{"formula": "SnSrTi2O6", "sg": "Amm2, orthorhombic", "xc": "revPBE", "unit cell volume (Z = 2) [Å³]": 286.2}
{"formula": "CrB-type nickel monoboride", "xc": "PET-OMAD-S (machine-learned potential)", "unit cell volume [Å³]": 62.82, "number of formula units Z": 4}
{"formula": "Mo", "sg": "Im-3m", "xc": "DFT (PBEsol)", "unit cell volume [Å³]": 30.64, "number of atoms in the cell": 2}
{"formula": "Ga3Al5PAs7", "sg": "Pm, monoclinic", "xc": "DFT (PBEsol)", "unit cell volume [Å³]": 360.2, "number of formula units Z": 1}
{"formula": "BeMgCd2Te4", "sg": "Cm, monoclinic", "xc": "AM05", "unit cell volume [Å³]": 496.8, "number of atoms in the cell": 16}
{"formula": "BaSi2O5", "sg": "Pnma", "xc": "r2SCAN meta-GGA", "unit cell volume [Å³]": 483.5, "number of atoms in the cell": 32}
{"formula": "MgPbGeO4", "sg": "Pmc21, orthorhombic", "xc": "HSE06 hybrid DFT", "unit cell volume (14 atoms) [Å³]": 179.2}
{"formula": "FeSi-type chromium monosilicide", "xc": "MACE-MPA-0 (machine-learned potential)", "unit cell volume (Z = 4) [Å³]": 100.3, "volume per atom [Å³]": 12.53}
{"formula": "Mn7S3Te4", "sg": "Imm2, orthorhombic", "xc": "DFT (PBEsol)", "remark": "not the ground state", "unit cell volume [Å³]": 712.4, "number of atoms in the cell": 28, "volume per atom [Å³]": 25.44}
{"formula": "Cd3SnZnSe5", "sg": "R3m, rhombohedral", "xc": "DFT (PBEsol)", "unit cell volume (hexagonal axes, Z = 3) [Å³]": 666.9, "volume per atom [Å³]": 22.23}
{"formula": "bcc elemental lead", "xc": "DFT (PBEsol)", "unit cell volume (2 atoms) [Å³]": 59.54}
{"formula": "Ta3Pt3WSe6S8", "sg": "P-3", "xc": "r2SCAN meta-GGA", "unit cell volume (21 atoms) [Å³]": 469.6, "volume per atom [Å³]": 22.36}
{"formula": "MgAg3", "sg": "P63/mmc, hexagonal", "xc": "r2SCAN+SOC", "unit cell volume (8 atoms) [Å³]": 139.5}
{"formula": "fergusonite yttrium orthoniobate", "xc": "HISS", "unit cell volume [Å³]": 290.1, "number of atoms in the cell": 24, "volume per atom [Å³]": 12.09}
{"formula": "β-PtI2", "sg": "P21/c", "xc": "PET-OMAD-S (machine-learned potential)", "unit cell volume (12 atoms) [Å³]": 377.7}
{"formula": "HfAuGa", "sg": "F-43m, cubic", "xc": "r2SCAN meta-GGA", "unit cell volume [Å³]": 239.8, "number of formula units Z": 4, "volume per atom [Å³]": 19.98}
{"formula": "BaAlSn", "sg": "P-6m2, hexagonal", "xc": "r2SCAN+rVV10", "unit cell volume (Z = 2) [Å³]": 192.5}
{"formula": "Al2PSb", "sg": "R3m, rhombohedral", "xc": "DFT (PBEsol)", "unit cell volume (hexagonal axes) [Å³]": 295.5, "number of formula units Z": 3, "volume per atom [Å³]": 24.63}
{"formula": "K2TaNbO6", "sg": "P4mm", "xc": "r2SCAN meta-GGA", "unit cell volume [Å³]": 128.3, "number of formula units Z": 1, "volume per atom [Å³]": 12.83}
{"formula": "NaRhF6", "sg": "R-3", "xc": "DFT (PBEsol)", "unit cell volume (hexagonal axes) [Å³]": 321.3, "number of formula units Z": 3}
{"formula": "CoNiTi2O6", "sg": "R3, rhombohedral", "xc": "DFT (PBEsol)", "remark": "not the ground state", "unit cell volume (hexagonal axes) [Å³]": 296.3, "number of formula units Z": 3}
{"formula": "L10 iron platinum", "xc": "r2SCAN meta-GGA", "unit cell volume [Å³]": 28.05, "number of formula units Z": 1}
{"formula": "Ta2WMoN4", "sg": "Amm2, orthorhombic", "xc": "DFT (PBEsol)", "unit cell volume [Å³]": 164.8, "number of formula units Z": 2}
{"formula": "Hf2ZrTiN4", "sg": "Pmmm, orthorhombic", "xc": "MS1", "unit cell volume [Å³]": 89.42, "number of formula units Z": 1}
{"formula": "Ba2Mo3RuP4", "sg": "P42/mcm, tetragonal", "xc": "DFT (PBE)", "unit cell volume (Z = 2) [Å³]": 418.6, "volume per atom [Å³]": 20.93}
{"formula": "Cs2PSe5", "sg": "P-1, triclinic", "xc": "r2SCAN+rVV10", "unit cell volume (16 atoms) [Å³]": 553.9}
{"formula": "Ta2WSi3C6", "sg": "P3m1, trigonal", "xc": "LAK", "unit cell volume (Z = 1) [Å³]": 146.3}
{"formula": "YMnCoGe2", "sg": "I-4m2, tetragonal", "xc": "r2SCAN meta-GGA", "unit cell volume (Z = 2) [Å³]": 167.8, "volume per atom [Å³]": 16.78}
{"formula": "CoNiAs", "sg": "P-62m, hexagonal", "xc": "OFR2", "unit cell volume (Z = 3) [Å³]": 106.1, "volume per atom [Å³]": 11.79}
{"formula": "ZrNbSn2Sb2", "sg": "P4mm", "xc": "HSE06 hybrid DFT", "unit cell volume [Å³]": 135.3, "number of formula units Z": 1}
{"formula": "ordered Sr0.5Ca0.5O2", "sg": "P4/mmm, tetragonal", "xc": "r2SCAN meta-GGA", "unit cell volume [Å³]": 77.94, "number of atoms in the cell": 6}
{"formula": "CdZrZn2", "sg": "P4/mmm, tetragonal", "xc": "r2SCAN+SOC", "unit cell volume [Å³]": 71.55, "number of atoms in the cell": 4}